* Li2NiGe (No. 216): r2SCAN volumetric mass density 5.00 g/cc, E_compound − E_competing phases 3 meV atom⁻¹, cohesive energy E_c 3.27 eV per atom, electronic DOS g(E_F) 0.41 per eV per atom
* Gd2CdPb2 (No. 127): r2SCAN volumetric mass density 9.90 g/cc, cohesive energy E_c 3.44 eV per atom, electronic DOS g(E_F) 0.32 per eV per atom
* LiNiF4 (No. 3): r2SCAN+U volumetric mass density 3.78 g/cc, E_compound − E_competing phases 59 meV atom⁻¹
* Fe2MoO6 (C2): r2SCAN+U volumetric mass density 3.19 g/cc, E_compound − E_competing phases 121 meV atom⁻¹
* Mg(SCN)2 (No. 12): r2SCAN volumetric mass density 1.81 g/cc, E_compound − E_competing phases 186 meV atom⁻¹, cohesive energy E_c 4.93 eV per atom
* Ce2CrReN6 (No. 107): r2SCAN volumetric mass density 8.68 g/cc, E_compound − E_competing phases 179 meV atom⁻¹, cohesive energy E_c 5.66 eV per atom, electronic DOS g(E_F) 0.26 per eV per atom
* SrCr2O7 (No. 137): r2SCAN volumetric mass density 3.38 g/cc, E_compound − E_competing phases -4 meV atom⁻¹, cohesive energy E_c 5.07 eV per atom
* Rb3AsSe4 (No. 217): r2SCAN+rVV10 volumetric mass density 3.95 g/cc, E_compound − E_competing phases 37 meV atom⁻¹, cohesive energy E_c 3.00 eV per atom
* CaMgB4O8 (C2): r2SCAN volumetric mass density 2.72 g/cc, E_compound − E_competing phases 65 meV atom⁻¹, cohesive energy E_c 6.45 eV per atom
* C2N2SF2 (No. 11): r2SCAN+D4 volumetric mass density 1.75 g/cc
* Cd3In2Te5Cl2 (No. 51): r2SCAN+rVV10 volumetric mass density 5.29 g/cc, E_compound − E_competing phases 36 meV atom⁻¹, cohesive energy E_c 2.72 eV per atom
* L21 Ru2MnSi: PBE volumetric mass density 9.18 g/cc, E_compound − E_competing phases -107 meV atom⁻¹, cohesive energy E_c 5.94 eV per atom, electronic DOS g(E_F) 0.60 per eV per atom